Ni2Y6Te (Immm)
functional: DFT (r2SCAN)
reflectance at 450 nm: 48 %
reflectance at 550 nm: 47 %
reflectance at 633 nm: 49 %
reflectance at 650 nm: 50 %

CsMnPO3F3 (C2221)
functional: r²SCAN+U
electron effective mass: 7.70 m₀

Pd3Mg2La3 (P6_3/mcm)
functional: DFT (r2SCAN)
ρλ along the worst axis: 25.7 ×10⁻¹⁶ Ω m²

Ti(SO4)2 (R3)
functional: DFT (r2SCAN)
theoretical Eg (direct): 2.79 eV

MgAg2SiTe4 (I-42m), vanadium substitutional on Mg, in the growth regime where the defect forms most readily
functional: r²SCAN+rVV10 with HSE06 band edges
remark: further charges may be stable
formation energy in the +1 charge state with the Fermi level at the valence band maximum: 0.72 eV
formation energy in the 0 charge state with the Fermi level at the valence band maximum: 1.13 eV
formation energy in the -1 charge state with the Fermi level at the valence band maximum: 2.57 eV
formation energy in the -2 charge state with the Fermi level at the valence band maximum: 4.45 eV

Zr2ScMg (Pmm2), (110) surface plane, film 7.7 angstroms in thickness
functional: HISS
theoretical electronic band gap: 0.00 eV

Ti5HfC3 (C2/m)
functional: DFT (r2SCAN)
unscreened plasma energy of the conduction electrons: 3.37 eV
minimum principal-axis bare plasma energy ħω_p,min: 3.00 eV
lowest plasmon frequency: 16.56 eV
solar-weighted absorptance of an optically thick sample: 51 %
fraction of daylight transmitted by a 10-nm-thick film: 31 %
bandwidth of hyperbolic dispersion: 0.00 eV

GaCo3 (Fm-3m)
functional: DFT-PBEsol
average volume per atom: 11.0 Å^3/atom

CuNi8Y3 (R3m)
functional: DFT (r2SCAN)
free-carrier plasma frequency: 2.74 eV
square root of the mean-square Fermi velocity: 2.48 ×10⁵ m/s
product of electrical resistivity ρ and carrier mean free path λ: 17.7 ×10⁻¹⁶ Ω m²
ħω_p,min: 2.59 eV
largest principal value of ωp: 2.81 eV
electrical resistivity times electron mean free path (ρ·λ) for transport along the best axis: 16.7 ×10⁻¹⁶ Ω m²

CrVB4 (P6/mmm)
functional: DFT (r2SCAN)
largest on-site spin moment (sphere-integrated): 2.26 μB

SiBiP (Cc)
functional: hybrid DFT (HSE06)
theoretical electronic band gap: 0.00 eV

Ba2CuB2O6 (C2/m)
functional: DFT (r2SCAN)
average frequency weighted by the Ba partial VDOS: 104 cm^-1
average frequency weighted by the Cu partial VDOS: 216 cm^-1
average frequency weighted by the B partial VDOS: 878 cm^-1
average frequency weighted by the O partial VDOS: 456 cm^-1